r2SCAN meta-GGA predicts that Ru dopant on the interfacial Ni site of the NiGe(001)/Ge(001) contact (1.03×10¹⁴ cm⁻²) (remark: the Fermi level reaches a band edge; an idealized interface; this method failed its lab check) has a shift of the electron barrier (doped less clean) of 0.01 eV.
HSE06 hybrid DFT gives Se in place of Si at the interface of TiN(001) on Si(001) (1.35×10¹⁴ per cm²) (remark: a coarse k-mesh; a lone dopant may differ; an idealized interface; the same calculation in r2SCAN failed its lab check) a shift of the electron barrier (doped less clean) of 0.03 eV.
r2SCAN meta-GGA predicts that In in place of Si at the interface of Sc3Si5(11-20) on Si(001) (1.12×10¹⁴ per cm²) (remark: an idealized interface; this method failed its lab check) has a shift of the electron barrier (doped less clean) of 0.14 eV.
r2SCAN meta-GGA gives Al substituting for Si at the Pt2Si(001)/Si(001) interface (1.69×10¹⁴ cm⁻²) (remark: an idealized interface; this method failed its lab check) a shift of the electron barrier (doped less clean) of 0.20 eV.